Simulation summary

Task: estimate the revPBE result for Cu2 La1 (P6/mmm, No. 191).
Answer: cell volume V 64.65 Å³ and number of formula units Z 1

Task: estimate the DFT (r2SCAN) result for Na1 S6 Ta1 W2 (P-62m, No. 189).
Answer: cell volume V 204.0 Å³, number of atoms in the cell 10 and volume per atom 20.40 Å³

Task: estimate the DFT (r2SCAN) result for Rh1 Yb1 (Pm-3m, No. 221).
Answer: cell volume V (2 atoms) 37.96 Å³

Q: What does DFT (r2SCAN) give for Y3RhPt2Al2Sn (Amm2)?
A: The cell volume V is 363.4 Å³ and the number of formula units Z is 2.

Task: estimate the r2SCAN+rVV10 result for Ag1 I3 In2 (Pnma, No. 62).
Answer: cell volume V (Z = 4) 877.4 Å³

Q: What does hybrid DFT (HSE06) give for Ba2 Ni1 O4 Sr1 (C2/c, No. 15)?
A: The cell volume V is 559.0 Å³, the number of formula units Z is 4 and the volume per atom is 17.47 Å³.

Task: estimate the DFT (r2SCAN) result for C6 Nb1 Ta2 Ti2 V1 (Amm2, No. 38).
Answer: cell volume V 253.2 Å³, number of formula units Z 2 and volume per atom 10.55 Å³

Q: What does MACE-MPA-0 (machine-learned potential) give for Au1 Bi1 O4 (I-4, No. 82) (remark: doubtful: it relaxed to a cell whose proportions differ from the given one's by over 8%)?
A: The cell volume V (Z = 2) is 211.6 Å³.